First-principles data

Crystal; Symmetry; Method; Remark; Direct absorption edge (α = 1 μm⁻¹) [eV]; Calculated energy difference ΔE (absorption onset minus band gap) [eV]; Direct absorption edge (α = 10 μm⁻¹) [eV]; Direct absorption coefficient at 589 nm [per μm]; Theoretical maximum power conversion efficiency of a 0.5 μm thick solar cell from direct absorption [%]
NdP3O9; #20; r²SCAN shifted to the HSE06 gap; 4f levels left out; 7.86; 0.36; 8.37; 0.00; 0.0
C14H12Cl3N5Os; C2/c; r²SCAN+rVV10 shifted to the HSE06 gap; -; 2.84; 0.06; 3.05; 0.00; 6.1
Li2InGaS4; #82; r²SCAN shifted to the HSE06 gap; -; 3.74; 0.06; 4.31; 0.00; 0.5
Y2SiS5; #14; r²SCAN shifted to the HSE06 gap; -; 3.55; 0.22; 3.98; 0.00; 1.1